Computed values

According to the study of doping limits (r2SCAN+rVV10, against HSE06's band edges), spinel Y2CdSe4 in Fd-3m has an n-type Fermi-level pinning position below the conduction band edge of -0.81 eV and a p-type Fermi-level pinning energy above the valence-band maximum of 0.37 eV.